Simulation summary

Q: What does HSE06 give for a Ga interstitial (Ga_i) in ordered In0.125Ga0.875As (No. 216) (remark: further charges may be stable)?
A: The transition level above valence band (+2/+1) is 0.22 eV, the transition level below conduction band (+2/+1) is 0.83 eV, the transition level above valence band (+1/0) is 1.05 eV and the transition level below conduction band (+1/0) is 0.00 eV.

Task: estimate the r²SCAN result for RaGa2O4 (radium gallium oxide) (No. 173).
Answer: density 6.22 g/cm³, energy above competing phases -14 meV/atom and cohesive energy 5.05 eV/atom

Task: estimate the r²SCAN result for ZnInAlS4 (zinc indium aluminum sulfide) (No. 82) (600 K).
Answer: frequency below which heat is carried in 100 nm grains (50%) 52 cm-1 and frequency below which heat is carried in 100 nm grains (90%) 84 cm-1

Task: estimate the r²SCAN result for L11 CoPt (R-3m).
Answer: unscreened plasma energy of free electrons 7.01 eV, least unscreened plasma energy over polarisations 5.49 eV, plasmonic quality −ε1/ε2 at 633 nm 0.52, sunlight absorbed by an opaque piece 29 %, daylight through a 10 nm film 17 % and width of hyperbolic range 0.00 eV

Q: What does r²SCAN give for ordered CuSe0.5S0.5 (No. 122)?
A: The daylight through a 10 nm film is 87 %, the width of hyperbolic range is 0.00 eV and the mean interband ε2 from 800 to 2500 nm is 11.

Q: What does r2SCAN+U give for ordered Ba0.2Sr0.8FeO3 (No. 65)?
A: The net moment is 0.80 μB per atom.

Q: What does r2SCAN+rVV10 with HSE06 band edges give for Al at the Ge position (Al_Ge) in GeSeS (No. 14) (remark: further charges may be stable)?
A: The unpaired electrons (charge 0) is 1 and the unpaired electrons (charge -1) is 0.00.

Task: estimate the r2SCAN+rVV10 result for AuAlTe2 (I-42m).
Answer: energy above hull 58 meV/atom, cohesive energy 3.43 eV/atom, density 6.40 g/cm³ and formation energy with spin-orbit coupling -0.273 eV/atom